Compound & Method & Binding energy of NH3 [kJ mol⁻¹] & Binding energy of PH3 [kJ mol⁻¹] & Density (calc.) [g cm⁻³] & Df [Å] \\
\hline
Mg-doped AlAsO4 (ATO framework) with a charge-compensating proton & PBE-D3 & 114 & 50.1 & 2.62 & 4.1 \\